formula  symmetry  functional  result
Gd₅Bi₃  #193  r²SCAN  volume 30.2 Å³/atom
YRh₄In₃  #123  r²SCAN  permittivity at 633 nm (ε1) 0.70; permittivity at 633 nm (ε2) 21
PdSnS₄  #12  r²SCAN+rVV10  energy above hull 37 meV/atom; cohesive energy 3.76 eV/atom; density 4.74 g/cm³; formation energy with spin-orbit coupling -0.393 eV/atom
VNi₅Al₄  #123  r²SCAN  mean spins with what they induce (V) 2.34 μB
In₆I₅Br  #12  r²SCAN+rVV10  energy above hull 63 meV/atom; cohesive energy 2.55 eV/atom; density 5.10 g/cm³; formation energy with spin-orbit coupling -0.480 eV/atom
P-3m1 PtS2(0001) on F-43m InP(100)  -  r²SCAN+rVV10 with HSE06 band edges  valence offset (film less substrate) -0.717 eV; conduction offset (film less substrate) -0.899 eV
NaAg₃Bi₂Ni₄V₆O₂₄ (0 1 1) surface  #15  r²SCAN+U  surface energy 0.87 J/m2
Ba3PdBi2  Pnma  r²SCAN+rVV10  energy above hull 4 meV/atom; cohesive energy 3.75 eV/atom; density 6.95 g/cm³; formation energy with spin-orbit coupling -1.035 eV/atom